First-principles data

At the r2SCAN+U level, ilmenite MnCoO3 (remark: without scattering by spins) shows an a-axis lattice thermal conductivity κ_lat at room temperature (r2SCAN+U, phonon BTE) of 20.08 W m⁻¹ K⁻¹, a κ_lat,b (300 K, BTE, r²SCAN+U) of 20.08 W m⁻¹ K⁻¹, a lattice thermal conductivity along the c axis at room temperature (BTE, r2SCAN+U) of 15.11 W m⁻¹ K⁻¹, a r2SCAN+U Boltzmann-transport lattice thermal conductivity κ_l along the highest-κ direction at room temperature of 20.08 W m⁻¹ K⁻¹ and a κ_l,avg (300 K, isotopically pure, BTE, r²SCAN+U) of 18.43 W m⁻¹ K⁻¹.
According to r2SCAN+U, Li4Co3Fe(PO4)4 (Pm) (remark: without scattering by spins) has an a-axis lattice thermal conductivity κ_lat at room temperature (r2SCAN+U, phonon BTE) of 2.99 W m⁻¹ K⁻¹, a κ_lat,b (300 K, BTE, r²SCAN+U) of 3.46 W m⁻¹ K⁻¹, a lattice thermal conductivity along the c axis at room temperature (BTE, r2SCAN+U) of 2.39 W m⁻¹ K⁻¹, a r2SCAN+U Boltzmann-transport lattice thermal conductivity κ_l along the highest-κ direction at room temperature of 3.46 W m⁻¹ K⁻¹ and a κ_l,avg (300 K, isotopically pure, BTE, r²SCAN+U) of 2.96 W m⁻¹ K⁻¹.